DFT results

PBEsol run on Ti2HfMoC4 [C2/m] finished: electronic DOS in a window of about ±0.2 eV centered on the Fermi energy = 0.327 states/eV per atom
r²SCAN run on Ca2ScPuO6 [P2_1/c, monoclinic] finished: μ_0M_s = 0.27 T
r²SCAN run on scheelite-type NaReO4 finished: atomic volume = 13.8 Å3/atom
r²SCAN run on Mg4TiPt5 [P4/mmm, tetragonal] finished: magnetic moment per atom = 0.07 μ_B/atom
r²SCAN run on Y2AlCr2F15 [Pba2, orthorhombic] finished: mass per unit volume = 3.13 g/cm³, signed distance to the hull of all other phases (positive above) = 56 meV/atom, cohesion energy = 5.35 eV per atom
r²SCAN run on Ni3Pt [Pmmn, orthorhombic] finished: bare plasma frequency ωpl = 5.36 eV, vF,rms = 3.31 ×10⁵ m/s, product of resistivity and mean free path = 8.00 ×10⁻¹⁶ Ω m², min. plasma freq. = 4.85 eV, max. plasma freq. = 5.68 eV, ρ0λ along the best axis = 5.99 ×10⁻¹⁶ Ω m²
PBEsol+D3(BJ) run on KBaGaO3 [C2/m] (remark: doubtful: it includes the strain energy of another functional's geometry) finished: formation enthalpy = -1.91 eV per atom
r²SCAN run on SrPb2O2Se [P2_1/m, monoclinic], at 600 K finished: third-order force as a percentage of the second-order force for classical thermal displacements = 29, percentage contribution of four-phonon processes to the scattering of heat-carrying phonons = 21, percentage contribution of tunneling to thermal conductivity = 24
DD-r2SCANH with spin-orbit coupling run on CuAl3P2Se2 [P-4m2, tetragonal] finished: Eg^dir − Eg (DD-r2SCANH) = 0.00 eV
AK13 run on Sr2FeCuO4 [C2/m, monoclinic] finished: maximum local spin moment = 2.763 Bohr magnetons
r²SCAN run on Zr2InC MAX phase [P6_3/mmc, hexagonal] finished: elastic constant C33 = 232 GPa, elastic constant C44 = 78.6 GPa, elastic constant C66 = 99.2 GPa
r2SCAN+rVV10 run on BaAg2GeSeS3 [P1] finished: K0 = 45 GPa
r²SCAN run on TiVAs2 [P-3m1] finished: d ln μ/d ln V of the magnetic moment μ = 1.32, bulk modulus = 103 GPa
PET-OMAD-S (machine-learned potential) run on Ti2Hf3WC3 [P3m1, trigonal] finished: lowest zone-centre optic mode frequency (negative when imaginary) = 34.28 cm^-1
r²SCAN run on NaNi4S2 [Cmmm, orthorhombic] finished: main component Vzz of the EFG tensor at Na = -0.24 ×10²¹ V/m², Na quadrupolar asymmetry parameter ηQ = 0.07, magnitude of CQ(Na) = 0.600 MHz, maximum sodium nuclear quadrupole resonance (NQR) frequency = 0.300 MHz, main component Vzz of the EFG tensor at S = -1.06 ×10²¹ V/m², S quadrupolar asymmetry parameter ηQ = 0.02
r2SCAN+rVV10 run on In4SnSe8 [R3m, rhombohedral] (remark: may be too low, without LO-TO splitting) finished: maximum phonon frequency = 237 cm^-1
r²SCAN run on LiAg4 [I4/m, tetragonal] finished: magnetic moment per atom = 0.00 μ_B/atom
PBEsol run on WNiCoCu [F-43m, cubic], on the lattice of WRhCoCu finished: ⟨vF⟩ = 2.222 10⁵ m/s, spin polarization ratio near the Fermi energy = -18.03 %
LAK run on C2Si3 [Imma, orthorhombic], at 4.5 GPa (remark: doubtful) finished: electronic DOS in a window of about ±0.2 eV centered on the Fermi energy = 0.154 states/eV per atom
r2SCAN+rVV10 run on Ba2ZnAs2 [Ibam, orthorhombic], at 600 K finished: a-axis lattice thermal conductivity = 0.82 W/(m K), phonon thermal conductivity along b = 0.70 W/(m K), phonon thermal conductivity parallel to c = 1.1 W/(m K)
r²SCAN run on FePd4Ag [Pmmm, orthorhombic] finished: m(Fe) = 3.50 Bohr magnetons
r2SCAN+U run on Na2CdUCl8 [P2/m, monoclinic] finished: μ_0M_s = 0.070 T
HSE06 run on monoclinic ZrO2, hydrogen–calcium complex (H_i–Ca_Zr) (remark: shallow levels aren't counted) finished: most negative stable charge state = -3 e
r²SCAN run on RbRaAs [Pnma, orthorhombic] finished: formation enthalpy = -0.88 eV per atom